DFT results

* La3Pd2Zn2Ge4 (Immm): r2SCAN meta-GGA nearest-neighbour Pd–Ge distance 2.49 Å, nearest-neighbour Zn–Ge distance 2.57 Å, nearest-neighbour La–Pd distance 3.24 Å, nearest-neighbour La–Ge distance 3.25 Å
* Co2TiGe (Fm-3m): r2SCAN meta-GGA nearest-neighbour Co–Ge distance 2.51 Å, nearest-neighbour Co–Ti distance 2.51 Å
* In2Au3Pd3 (No. 47): r2SCAN meta-GGA nearest-neighbour Pd–In distance 2.82 Å, nearest-neighbour Pd–Au distance 2.85 Å, nearest-neighbour Au–Au distance 2.89 Å
* Zn3RuSc2 (No. 166): r2SCAN meta-GGA nearest-neighbour Zn–Zn distance 2.54 Å, nearest-neighbour Ru–Zn distance 2.62 Å, nearest-neighbour Sc–Ru distance 2.97 Å
* NpPO4Cl (No. 12): r2SCAN+U nearest-neighbour P–O distance 1.51 Å, nearest-neighbour Np–O distance 2.20 Å, nearest-neighbour Np–Cl distance 2.69 Å
* Mg2BaSi2O7 (No. 15): r2SCAN meta-GGA nearest-neighbour Si–O distance 1.60 Å, nearest-neighbour Mg–O distance 1.95 Å, nearest-neighbour Ba–O distance 2.72 Å
* CoYSrO4 (No. 63): r2SCAN+U nearest-neighbour Co–O distance 1.87 Å, nearest-neighbour Y–O distance 2.27 Å, nearest-neighbour Sr–O distance 2.36 Å
* C12H22CoO6 (No. 2): r2SCAN+rVV10 nearest-neighbour H–O distance 0.99 Å, nearest-neighbour H–C distance 1.08 Å, nearest-neighbour C–O distance 1.26 Å, nearest-neighbour Co–O distance 2.01 Å
* TcHgF5 (No. 15): r2SCAN meta-GGA nearest-neighbour Tc–F distance 1.91 Å, nearest-neighbour Hg–F distance 2.59 Å
* Ti5Pt3O (P63/mcm): r2SCAN meta-GGA nearest-neighbour Ti–O distance 2.19 Å, nearest-neighbour Ti–Ti distance 2.49 Å, nearest-neighbour Ti–Pt distance 2.67 Å
* Co10Mn4VGe5 (No. 166): r2SCAN meta-GGA nearest-neighbour V–Co distance 2.42 Å, nearest-neighbour Co–Ge distance 2.43 Å, nearest-neighbour Mn–Co distance 2.45 Å
* SnRb3Br6 (No. 148): r2SCAN+rVV10 nearest-neighbour Sn–Br distance 2.63 Å, nearest-neighbour Rb–Br distance 3.34 Å
* K3Y3ZrTe8 (R-3m): r2SCAN+rVV10 nearest-neighbour Zr–Te distance 2.96 Å, nearest-neighbour Y–Te distance 3.07 Å, nearest-neighbour K–Te distance 3.46 Å
* ZnRhCrTi (No. 216): r2SCAN meta-GGA nearest-neighbour Cr–Zn distance 2.63 Å, nearest-neighbour Ti–Cr distance 2.63 Å, nearest-neighbour Ti–Rh distance 2.63 Å
* ZnIr2Ti (No. 225): r2SCAN meta-GGA nearest-neighbour Ir–Zn distance 2.63 Å, nearest-neighbour Ti–Ir distance 2.63 Å
* Hg2NaKBr6 (No. 148): r2SCAN+rVV10 nearest-neighbour Hg–Br distance 2.56 Å, nearest-neighbour Na–Br distance 2.89 Å, nearest-neighbour K–Br distance 3.17 Å
* BiIn12Mg3 (No. 123): r2SCAN meta-GGA nearest-neighbour In–Bi distance 3.22 Å, nearest-neighbour In–In distance 3.22 Å, nearest-neighbour Mg–In distance 3.22 Å